monoclinic Ce2CoGe (space group #11)
functional: r²SCAN
Ce-5d N(EF) per eV per Ce atom: 0.60
Ce-4f N(EF) per eV per Ce atom: 1.19
Co-3d N(EF) per eV per Co atom: 0.20
Ge-4s N(EF) per eV per Ge atom: 0.015
Ge-4p N(EF) per eV per Ge atom: 0.18

hexagonal Zr5ZnSn3 (space group #193)
functional: r²SCAN
Zr-4d N(EF) per eV per Zr atom: 1.02
Zn-3d N(EF) per eV per Zn atom: 0.016
Sn-5s N(EF) per eV per Sn atom: 0.011
Sn-5p N(EF) per eV per Sn atom: 0.12

monoclinic Sc2Cr4Ni3C3 (space group #15)
functional: r²SCAN
Sc-3d N(EF) per eV per Sc atom: 0.33
Cr-3d N(EF) per eV per Cr atom: 0.92
Ni-3d N(EF) per eV per Ni atom: 0.68
C-2p N(EF) per eV per C atom: 0.093

Sr2LaPt4Ga3 (space group P-4m2)
functional: r²SCAN
Sr-4d N(EF) per eV per Sr atom: 0.52
La-5d N(EF) per eV per La atom: 1.05
La-4f N(EF) per eV per La atom: 0.082
Pt-5d N(EF) per eV per Pt atom: 0.32
Ga-4s N(EF) per eV per Ga atom: 0.042
Ga-4p N(EF) per eV per Ga atom: 0.65

Y3Os4Ge13 (space group Pm-3n)
functional: r²SCAN
Y-4d N(EF) per eV per Y atom: 0.28
Os-5d N(EF) per eV per Os atom: 0.43
Ge-4s N(EF) per eV per Ge atom: 0.026
Ge-4p N(EF) per eV per Ge atom: 0.24

Mn3SbO8 (space group P63mc)
functional: r2SCAN+U
Mn-3d N(EF) per eV per Mn atom: 0.42
Sb-5s N(EF) per eV per Sb atom: 0.016
Sb-5p N(EF) per eV per Sb atom: 0.071
O-2p N(EF) per eV per O atom: 0.15

TaGa2 (space group I41/amd)
functional: r²SCAN
Ta-5d N(EF) per eV per Ta atom: 0.47
Ga-4s N(EF) per eV per Ga atom: 0.026
Ga-4p N(EF) per eV per Ga atom: 0.10

orthorhombic Y2RuB10 (space group #55)
functional: r²SCAN
Y-4d N(EF) per eV per Y atom: 0.18
Ru-4d N(EF) per eV per Ru atom: 0.28
B-2p N(EF) per eV per B atom: 0.053